Compound	Symmetry	Functional	L*	a* value	CIE b*	Chroma in the CIE L*a*b* colour space
BaCa2LaAu	P4/mmm	r2SCAN	81	-1	2	3
YCuSbO	P4/nmm	r2SCAN	48	7	-21	22
Ni2Ir	Cmcm	r2SCAN	87	0.00	2	2
YbPdPb	P-62m	r2SCAN	80	-2	6	6
TaCoZn2	P4mm	r2SCAN	76	4	7	8
monoclinic RhLaGeSi	P2<sub>1</sub>/m, no. 11	r2SCAN	73	-1	1	1
tetragonal IrNi<sub>3</sub>Ca<sub>2</sub>Ge<sub>4</sub>	P-4m2, no. 115	r2SCAN	79	1	11	11
tetragonal Rh<sub>4</sub>RuTa<sub>5</sub>	P4/mmm, no. 123	r2SCAN	79	-2	-1	2
Hf8Zr3	R-3m	r2SCAN	77	4	6	7
tetragonal Al<sub>4</sub>Ta	I4/m, no. 87	r2SCAN	81	-1	-2	2
orthorhombic In<sub>5</sub>Rh<sub>2</sub>Y	Immm, no. 71	r2SCAN	80	0.00	4	4
orthorhombic Ag<sub>4</sub>YLa	Cmmm, no. 65	r2SCAN	80	-4	5	6
rhombohedral PtRhZr<sub>6</sub>	R-3, no. 148	r2SCAN	86	-4	4	6
orthorhombic Sn<sub>4</sub>Pd<sub>4</sub>Sr<sub>3</sub>	Immm, no. 71	r2SCAN	78	1	10	10
tetragonal RuWTi<sub>2</sub>	P4/mmm, no. 123	r2SCAN	79	0.00	1	1
Sc2AuZn	Fm-3m	r2SCAN	67	4	-2	4
tetragonal Al<sub>2</sub>Pd<sub>2</sub>Sr	I4/mmm, no. 139	r2SCAN	91	-3	14	14
Hf4Ni3Cu	Pmm2	r2SCAN	77	-2	4	4
monoclinic Pt<sub>6</sub>La<sub>2</sub>P	C2/m, no. 12	r2SCAN	77	1	5	6
tetragonal Fe<sub>3</sub>NbTa<sub>2</sub>	P4/mmm, no. 123	r2SCAN	78	1	-1	1
CaPdAu11	C2/m	r2SCAN	80	4	7	8
monoclinic Nb<sub>5</sub>ScC<sub>5</sub>	C2/m, no. 12	r2SCAN	76	-1	4	4
tetragonal ScCaP	I4/mmm, no. 139	r2SCAN	57	3	-15	15
Ta4AlGe	P4/mcc	r2SCAN	78	-1	1	2
cubic BiZnZr<sub>6</sub>	Pm-3, no. 200	r2SCAN	82	-1	6	6
orthorhombic Zn<sub>2</sub>LaAsN	Cmcm, no. 63	r2SCAN	68	3	0.00	3
Sc2CoAu	P4/mmm	r2SCAN	73	-2	3	4
tetragonal Zn<sub>6</sub>BaGe<sub>2</sub>	P4/mmm, no. 123	r2SCAN	82	-1	-6	6
tetragonal Ag<sub>2</sub>Lu	I4/mmm, no. 139	r2SCAN	73	0.00	-3	3
Sr2Pd12Si7	P-6	r2SCAN	78	3	6	6
tetragonal Al<sub>4</sub>Ag<sub>3</sub>MgCa<sub>2</sub>	P-4m2, no. 115	r2SCAN	82	8	10	13
tetragonal Ag<sub>2</sub>RhZr	I4/mmm, no. 139	r2SCAN	79	-1	-5	5